Cs3GdO3 (C2/m) / r²SCAN / formation energy: -2.05 eV/atom
Fr2PdBr4 (P4_2/mnm) / r2SCAN+rVV10 / formation energy: -1.32 eV/atom
K2NaSbS3 (Cc) / GGA-PBE / formation energy: -0.94 eV/atom
YHg3 (Pm-3m) / r²SCAN / formation energy: -0.38 eV/atom
Sc3PbN (Pm-3m) / GGA-PBE / formation energy: -1.04 eV/atom
Ag3Cu3Mn2O10 (C2/m) / r2SCAN+U / formation energy: -0.98 eV/atom
CuHgSbSe3 (Cmc2_1) / r²SCAN / formation energy: -0.19 eV/atom
TiAl3-type InPd3 / r²SCAN / formation energy: -0.50 eV/atom
LiBaCuS2 (P4/nmm) / r2SCAN+rVV10 / formation energy: -1.50 eV/atom
Mn3Fe4Co (P4/nmm) / r²SCAN / formation energy: -0.05 eV/atom
LaAlSn (P-6m2) / r²SCAN / formation energy: -0.68 eV/atom
KNbN2 (I-42d) / GGA-PBE / formation energy: -0.81 eV/atom